Calculated properties

| Crystal | Space group | System | lab value | Functional | Remark | Result |
|---|---|---|---|---|---|---|
| calciotantite (CaTa4O11) | - | - | - | r2SCAN meta-GGA | - | one-dimensional rms displacement of Ca atoms at 0 K 0.051 Å; one-dimensional rms displacement of Ta atoms at 0 K 0.027 Å; one-dimensional rms displacement of O atoms at 0 K 0.055 Å |
| pyrochlore Tm2Mn2O7 | - | - | - | r²SCAN+U | - | bulk modulus B 217 GPa |
| hexagonal Hf6 Ni1 Te2 | No. 189 | - | - | r2SCAN meta-GGA | - | stiffness matrix element C11 226 GPa; stiffness matrix element C12 91.7 GPa; stiffness matrix element C13 87.9 GPa; stiffness matrix element C33 202 GPa; stiffness matrix element C44 77.8 GPa |
| TeO3 | R-3c | Ni on Te's site | - | r²SCAN with HSE06 band edges | - | number of unpaired electrons in the +3 charge state 3; number of unpaired electrons in the +1 charge state 3; number of unpaired electrons in the 0 charge state 2; number of unpaired electrons in the -1 charge state 1; number of unpaired electrons in the -2 charge state 0.00 |
| monoclinic As1 P1 Te3 | No. 8 | - | - | mBEEF | doubtful: the gap is so narrow that the bands may be inverted | mh* (harmonic average over directions) 0.162 m₀ |
| amorphous 73.4SiO2·20.3Al2O3·6.3B2O3 | - | - | - | r²SCAN+rVV10 | a learned potential made the glass; this method failed its lab check; its conductivities tend to be low | thermal conductivity at 600 K from Allen-Feldman theory 1.13 W m-1 K-1 |
| orthorhombic La1 Ni2 Sn4 Sr1 | No. 38 | - | - | r2SCAN meta-GGA | metallic, and in good metals electrons carry most of the heat | Pugh's ductility index (B/G) 1.98; speed of sound (longitudinal) 4.14 km/s; sound velocity vT (shear mode) 2.27 km/s; Debye sound velocity vD 2.53 km/s; Debye temperature TD 262 K; κph,min 0.58 W m-1 K-1 |
| monoclinic Ba6 F1 O5 | No. 12 | - | - | r2SCAN meta-GGA | - | average volume per atom 21.2 Å^3/atom |
| monoclinic As2 Ba2 Ge1 | No. 14 | CB electrons | - | HSE06+SOC | - | thermopower at 300 K for a doping level of 1e+18 cm⁻³ -552 uV/K; thermopower at 300 K for a doping level of 1e+19 cm⁻³ -354 uV/K; thermopower at 300 K for a doping level of 1e+20 cm⁻³ -164 uV/K; thermopower at 300 K for a doping level of 1e+21 cm⁻³ -29 uV/K |
| Mn3V2O8 | Cmce | at 300 K | - | r²SCAN+U | - | cutoff frequency for 50% of the phonon heat transport in 100 nm grains 72 1/cm; cutoff frequency for 90% of the phonon heat transport in 100 nm grains 187 1/cm |
| triclinic Cs1 S4 Sb2 | No. 2 | - | - | TASK | - | calculated smallest vertical gap minus fundamental gap at the TASK level 0.35 eV |
| orthorhombic Ag1 Sn1 Y2 | No. 38 | - | - | r2SCAN meta-GGA | - | Fermi-level DOS including spin-orbit effects 0.50 per eV per atom |
| D03 Fe3Co | - | - | - | r2SCAN meta-GGA | - | dominant Raman mode frequency 254 1/cm |
| rhombohedral Ba1 H4 Ti1 | No. 166 | - | - | HISS | without LO-TO splitting | highest Γ-point phonon frequency 1602 1/cm |
| c-boron monoarsenide | - | - | zone-centre LO phonon 714 cm⁻¹ (zinc blende, Raman scattering) | r2SCAN meta-GGA | - | wavenumber of the most intense infrared band 698 1/cm; intensity of the strongest IR band 42.6 km/mol; sum of infrared (IR) band intensities 42.6 km/mol; max. polar LO freq. 700 1/cm |
| triclinic C5H16CrN2O4 | No. 2 | - | - | r²SCAN+SOC | - | valence-band spin splitting 0.00 meV; valence-band spin-splitting coefficient α 0.00 eV Å; conduction band spin-splitting energy 0.00 meV; coefficient α of the linear-in-k spin splitting in the conduction band 0.00 eV Å |
| ScMn3Rh4 | Im-3m | - | - | r2SCAN meta-GGA | - | net magnetization 1.30 T; spin polarization at EF 49 % |
| monoclinic Ag1 Cs1 Cu2 S2 | No. 12 | - | - | r²SCAN+rVV10 | - | DOS effective mass md* of the conduction band 1.0 m₀; effective density of states in the conduction band at 300 K 2.7e+19 per cm³; gap to the next-higher conduction band 1.07 eV; hole effective mass mh* 0.78 m₀; DOS effective mass m*_DOS (holes) 0.94 m₀; effective density of states in the valence band at 300 K 2.3e+19 per cm³ |
| cubic Ag1 O8 Pd6 Y1 | No. 200 | - | - | r2SCAN meta-GGA | - | shear modulus of elasticity 49.0 GPa; Young's modulus (Y) 135 GPa; Poisson's ratio 0.38; mass density 8.30 g/cm³; bulk modulus −V(∂P/∂V) 188 GPa; Ranganathan–Ostoja-Starzewski anisotropy index 0.48 |
| tetragonal ordered MgS0.5Se0.5 | No. 122 | - | - | DFT (PBEsol) | - | calculated VBM–CBM gap 2.83 eV |
| cubic zinc(II) oxide (ZnO) | No. 216 | Li at the Zn position | - | r²SCAN with HSE06 band edges | further charges may be stable | number of unpaired electrons in the 0 charge state 1; number of unpaired electrons in the -1 charge state 0.00 |
| triclinic nickel diarsenate (Ni2As2O7) | No. 1 | - | - | r²SCAN+U | - | calculated band gap of the nonpolar reference structure 3.49 eV |
| Hf4GaC2Bi | P-6m2 | - | - | r2SCAN meta-GGA | - | spectral width of the indefinite-permittivity range 0.00 eV; average interband dielectric loss factor ε″ over the 800–2500 nm band 36 |
| monoclinic Ge1 Sb2 Se1 Y4 | No. 10 | - | - | r²SCAN+rVV10 | - | zz component of the Ge electric-field-gradient tensor in its principal axis system -0.90 ×10²¹ V/m²; Ge-site field-gradient asymmetry parameter 0.20; abs(CQ) for Ge 4.25 MHz; highest Ge NQR frequency 0.706 MHz; zz component of the Se electric-field-gradient tensor in its principal axis system 2.57 ×10²¹ V/m²; Se-site field-gradient asymmetry parameter 0.88 |